ScY₂K₃S₆ (space group C2/m), at T = 300 K | r²SCAN+rVV10 | 50% thermal conductivity accumulation frequency at 100 nm grain size 75 cm⁻¹ | 90% thermal conductivity accumulation frequency at 100 nm grain size 161 cm⁻¹
Al₂Ca₃O₆ (space group I4/mmm), at T = 300 K | r²SCAN | 50% thermal conductivity accumulation frequency at 100 nm grain size 196 cm⁻¹ | 90% thermal conductivity accumulation frequency at 100 nm grain size 491 cm⁻¹
NdRbS₂ (space group R3̄m), at T = 300 K | r²SCAN+rVV10 | 50% thermal conductivity accumulation frequency at 100 nm grain size 62 cm⁻¹ | 90% thermal conductivity accumulation frequency at 100 nm grain size 120 cm⁻¹
Ba₃Se₂S (space group C2/c), at T = 300 K | r²SCAN+rVV10 | 50% thermal conductivity accumulation frequency at 100 nm grain size 54 cm⁻¹ | 90% thermal conductivity accumulation frequency at 100 nm grain size 94 cm⁻¹
Rb2CeO3 (space group C2/m), at 300 K | r²SCAN | 50% thermal conductivity accumulation frequency at 100 nm grain size 80 cm⁻¹ | 90% thermal conductivity accumulation frequency at 100 nm grain size 288 cm⁻¹
perovskite-type Ta₂CuO₆ (space group Pmmm), at T = 300 K | r²SCAN | 50% thermal conductivity accumulation frequency at 100 nm grain size 79 cm⁻¹ | 90% thermal conductivity accumulation frequency at 100 nm grain size 166 cm⁻¹
ordered MgTe₀.₇₅Se₀.₂₅ (space group R3m), at T = 300 K | r²SCAN+rVV10 | 50% thermal conductivity accumulation frequency at 100 nm grain size 52 cm⁻¹ | 90% thermal conductivity accumulation frequency at 100 nm grain size 93 cm⁻¹
MgAs2O4 (space group P42/mbc), at 600 K | r²SCAN | 50% thermal conductivity accumulation frequency at 100 nm grain size 69 cm⁻¹ | 90% thermal conductivity accumulation frequency at 100 nm grain size 396 cm⁻¹
MnBiO₃ (space group C2/c), at T = 600 K | r²SCAN+U | 50% thermal conductivity accumulation frequency at 100 nm grain size 53 cm⁻¹ | 90% thermal conductivity accumulation frequency at 100 nm grain size 325 cm⁻¹
α-MnS, at T = 300 K | r²SCAN (remark: These force constants put the top of the spectrum at 303 cm⁻¹, where frozen waves give 320, so the fit is doubtful) | 50% thermal conductivity accumulation frequency at 100 nm grain size 117 cm⁻¹ | 90% thermal conductivity accumulation frequency at 100 nm grain size 213 cm⁻¹
PdMgF₆ (space group R3̄), at T = 600 K | r²SCAN | 50% thermal conductivity accumulation frequency at 100 nm grain size 73 cm⁻¹ | 90% thermal conductivity accumulation frequency at 100 nm grain size 221 cm⁻¹
CeLa₃Na₄S₈ (space group R3̄m), at T = 300 K | r²SCAN+rVV10 | 50% thermal conductivity accumulation frequency at 100 nm grain size 69 cm⁻¹ | 90% thermal conductivity accumulation frequency at 100 nm grain size 115 cm⁻¹
CuLuO₂ (space group P6₃/mmc), at T = 600 K | r²SCAN | 50% thermal conductivity accumulation frequency at 100 nm grain size 63 cm⁻¹ | 90% thermal conductivity accumulation frequency at 100 nm grain size 165 cm⁻¹
CsTe₂O₆ (space group R3̄m), at T = 300 K | r²SCAN | 50% thermal conductivity accumulation frequency at 100 nm grain size 80 cm⁻¹ | 90% thermal conductivity accumulation frequency at 100 nm grain size 326 cm⁻¹
MgS (space group R3m), at T = 600 K | r²SCAN | 50% thermal conductivity accumulation frequency at 100 nm grain size 117 cm⁻¹ | 90% thermal conductivity accumulation frequency at 100 nm grain size 216 cm⁻¹
InCuGeSe₄ (space group I4̄), at T = 600 K | r²SCAN+rVV10 | 50% thermal conductivity accumulation frequency at 100 nm grain size 37 cm⁻¹ | 90% thermal conductivity accumulation frequency at 100 nm grain size 65 cm⁻¹
RuY₃O₆ (space group R3̄), at T = 600 K | r²SCAN | 50% thermal conductivity accumulation frequency at 100 nm grain size 77 cm⁻¹ | 90% thermal conductivity accumulation frequency at 100 nm grain size 203 cm⁻¹
Hf₂La₂O₅Se₂ (space group I4/mmm), at T = 300 K | r²SCAN | 50% thermal conductivity accumulation frequency at 100 nm grain size 83 cm⁻¹ | 90% thermal conductivity accumulation frequency at 100 nm grain size 301 cm⁻¹
FeNiAgF₆ (space group P3̄1c), at T = 300 K | r²SCAN+U | 50% thermal conductivity accumulation frequency at 100 nm grain size 54 cm⁻¹ | 90% thermal conductivity accumulation frequency at 100 nm grain size 216 cm⁻¹
UBaO₄ (space group Pbcm), at T = 600 K | r²SCAN | 50% thermal conductivity accumulation frequency at 100 nm grain size 75 cm⁻¹ | 90% thermal conductivity accumulation frequency at 100 nm grain size 503 cm⁻¹
MgSeO₄ (space group Cmcm), at T = 600 K | r²SCAN | 50% thermal conductivity accumulation frequency at 100 nm grain size 102 cm⁻¹ | 90% thermal conductivity accumulation frequency at 100 nm grain size 259 cm⁻¹
BaSbO2Cl (space group Cmcm), at 600 K | r²SCAN | 50% thermal conductivity accumulation frequency at 100 nm grain size 64 cm⁻¹ | 90% thermal conductivity accumulation frequency at 100 nm grain size 390 cm⁻¹
Ni₂CuTeO₆ (space group P1), at T = 600 K | r²SCAN+U | 50% thermal conductivity accumulation frequency at 100 nm grain size 84 cm⁻¹ | 90% thermal conductivity accumulation frequency at 100 nm grain size 179 cm⁻¹
MgZnSe2 (space group R3m), at 300 K | r²SCAN+rVV10 | 50% thermal conductivity accumulation frequency at 100 nm grain size 64 cm⁻¹ | 90% thermal conductivity accumulation frequency at 100 nm grain size 116 cm⁻¹
AgAl3As2Se2 (space group P-4m2), at 300 K | r²SCAN | 50% thermal conductivity accumulation frequency at 100 nm grain size 90 cm⁻¹ | 90% thermal conductivity accumulation frequency at 100 nm grain size 352 cm⁻¹
MgIn2S4 (space group I-42m), at 300 K | r²SCAN+rVV10 | 50% thermal conductivity accumulation frequency at 100 nm grain size 54 cm⁻¹ | 90% thermal conductivity accumulation frequency at 100 nm grain size 89 cm⁻¹
Cu₆GeMoS₈ (space group P6₃mc), at T = 300 K | r²SCAN | 50% thermal conductivity accumulation frequency at 100 nm grain size 45 cm⁻¹ | 90% thermal conductivity accumulation frequency at 100 nm grain size 68 cm⁻¹
CuAs₂O₆ (space group C2/m), at T = 300 K | r²SCAN | 50% thermal conductivity accumulation frequency at 100 nm grain size 119 cm⁻¹ | 90% thermal conductivity accumulation frequency at 100 nm grain size 356 cm⁻¹
Sr3Al3TaSi2O14 (space group P321), at 300 K | r²SCAN | 50% thermal conductivity accumulation frequency at 100 nm grain size 71 cm⁻¹ | 90% thermal conductivity accumulation frequency at 100 nm grain size 345 cm⁻¹